Formula  Space group  Case  Functional  Net moment [μB/atom]
SrAgCrTe3  P21/m  (010) surface, 4.2 Å film  DFT-PBEsol  0.5